Computed values

cubic Fe₁₂PtPd₃ (space group Im-3m, cubic) by GGA-PBEsol → DOS near E_F (about ±0.4 eV) 1.188 states/eV per atom, spin polarization around the Fermi energy -40.47 %, highest spin magnetic moment among all atomic sites 2.702 μB
triclinic C₁₃H₁₆O₄ (space group P-1, triclinic) by r2SCAN+rVV10 → ΔE(VB1–VB2) 0.22 eV
rhombohedral LiYZn₁₇ (space group R3m, rhombohedral) by r²SCAN → magnetic moment 0.00 μB per atom
tetragonal Pt₅PbSi (space group P4/mmm, tetragonal), neutral interstitial Pb, 28-atom cell by HSE → DOS near E_F (about ±0.4 eV) 0.264 states/eV per atom